revPBE+D3(BJ) predicts that zinc silicon nitride (R3m, no. 160) has a lowest Γ-point phonon frequency excluding acoustic modes (imaginary reported as negative) of 158.1 cm^-1.
r²SCAN gives AuCuPd2 (P3m1, no. 156) a lowest Γ-point phonon frequency excluding acoustic modes (imaginary reported as negative) of 53.20 cm^-1.
GGA-PBEsol predicts that Föppl-structure lithium peroxide (under an applied pressure of 6 GPa) has a lowest Γ-point phonon frequency excluding acoustic modes (imaginary reported as negative) of 152.9 cm^-1, an average lattice thermal conductivity at 300 K of 10.10 W/m·K, a 300 K lattice thermal conductivity (LTC) transverse to the c axis of 11.38 W/m·K, a c-axis κ_lat at 300 K of 7.546 W/m·K and an isotopically pure lattice thermal conductivity κ_pure at 300 K, averaged over x, y and z of 10.22 W/m·K.
PET-OMAD-S (machine-learned potential) gives Nb2TaC3 (P-3m1) a lowest Γ-point phonon frequency excluding acoustic modes (imaginary reported as negative) of 98.04 cm^-1.